Calculated properties

ordered Sn₀.₈₇₅Si₀.₁₂₅ (P3m1, trigonal) | PET-OMAD-S (machine-learned potential) | unit cell volume (8 atoms): 261.7 Å³
Sn₂Cd₂MgS₅ (R3̄m, rhombohedral) | SevenNet-l3i5 (machine-learned potential) | volume of the conventional unit cell (hexagonal axes): 656.8 Å³ | number of formula units Z: 3
NiZrSi₂ (Pmn2₁, orthorhombic) | MACE-MPA-0 (machine-learned potential) | volume of the unit cell (Z = 2): 114.3 Å³
MoNb₅ (P4/mmm, tetragonal) | GGA-PBEsol | unit cell volume: 102.5 Å³ | number of atoms in the cell: 6
Ba₄O₃ (P4̄3m, cubic) | MACE-MPA-0 (machine-learned potential) | cell volume (Z = 1): 229.7 Å³
KZn(HSO₄)(SO₄)·2H₂O (P1, triclinic) | r²SCAN | unit-cell volume: 205.4 Å³ | number of formula units Z: 1 | volume per atom: 10.81 Å³
TiSe2 (P42/mnm) | GGA-PBEsol | unit cell volume (Z = 2): 131.4 Å³
Ca2Ag2BiSb (Pmc21) | r2SCAN+D3(BJ)-ATM | volume of the conventional unit cell: 303.6 Å³ | number of formula units Z: 2
InTeBr (Pnnm, orthorhombic) | r2SCAN+rVV10 | unit cell volume: 411.1 Å³ | number of atoms in the cell: 12
SnSi2O6 (C2) | SCAN+rVV10 | volume of the unit cell: 244.3 Å³ | number of atoms in the cell: 18 | volume per atom: 13.57 Å³
Ti₂Sc₂O₇ (Fd3̄m, cubic) | GGA-PBEsol | volume of the unit cell: 929.9 Å³ | number of formula units Z: 8
Al₂CuAg₂ (R3̄m, rhombohedral) | EAM (force field) | unit cell volume (hexagonal axes): 238.4 Å³ | number of atoms in the cell: 15